DFT results

At the vdW-DF2 level, Ti3V3Mo2WCo3 [Imm2] shows a ΔEf of -0.18 eV atom⁻¹.
At the r2SCAN+U level, CaCo3O(PO4)3 [P21/m] shows a ΔEf of -2.15 eV atom⁻¹.